With r2SCAN+DMFT at 600 K with no U on the anions, paramagnetic, from the conductivity under 0.5 eV, we obtain for rhombohedral Ti$_{8}$O$_{2}$N$_{3}$ (space group No. 166) (double counting: following, bands: r2scan, kelvin: 600, wavelength: 5000) a plasma energy of the conductivity under 0.5 eV by DMFT of 4.08 eV. Calculations on monoclinic Ce$_{2}$Co$_{2}$Ge$_{2}$C (space group No. 12) with r2SCAN+DMFT at 600 K with a fixed double counting and no 4f levels on trivalent Ce, paramagnetic, from the conductivity under 0.5 eV yield a plasma energy of the conductivity under 0.5 eV by DMFT of 3.83 eV.